Computed values

1. MoW2NbS8 (space group P3m1): GFN1-xTB (tight binding) conventional cell volume (12 atoms) 204.1 Å³
2. SnCaSr2Te4 (space group P2/m): DFT-r2SCAN conventional cell volume (Z = 1) 282.3 Å³
3. Ag31(TeI)(SO4)8Te7 (space group P1): r2SCANh conventional cell volume 1364 Å³, number of atoms in the cell 80
4. Al5NbTi6 (space group P2/m): PET-OMAD-S (machine-learned potential) conventional cell volume 193.0 Å³, number of formula units Z 1
5. Nd2Xe5F46As6 (space group C2/m): r2SCAN+rVV10 conventional cell volume (Z = 2) 1930 Å³
6. Sn5Pb5Se9S (space group Cm): vdW-DF3-opt2 conventional cell volume 1102 Å³, number of formula units Z 2
7. CaFe2O4-type strontium indate: r2SCANh conventional cell volume 368.8 Å³, number of formula units Z 4, volume per atom 13.17 Å³
8. lithium nickel phosphate (LiNiPO4) (space group Cmcm): r2SCAN+U conventional cell volume 267.4 Å³, number of atoms in the cell 28, volume per atom 9.550 Å³
9. Mn2Na3P3 (space group P21): DFT-r2SCAN conventional cell volume (Z = 4) 631.4 Å³
10. Ir2TaYSb2 (space group Pmn21): PET-MAD-S 1.6 (machine-learned potential) conventional cell volume 259.7 Å³, number of atoms in the cell 12, volume per atom 21.64 Å³
11. SnCoMnTi (space group F-43m): PET-OMat-S (machine-learned potential) conventional cell volume (16 atoms) 224.0 Å³
12. Ga2Sc5YO2 (space group Amm2): MACE-MPA-0 (machine-learned potential) conventional cell volume 352.2 Å³, number of atoms in the cell 20, volume per atom 17.61 Å³